First-principles data

With r²SCAN+D3(BJ)-ATM, we obtain for Sc4Se3O4 [#38] (remark: doubtful) an electron effective mass m* of 0.10 m0.

Calculations on a sheet of YInSe3 [#156] (layer count 3) with r²SCAN+D3(BJ) yield a cleavage energy of 0.54 J/m².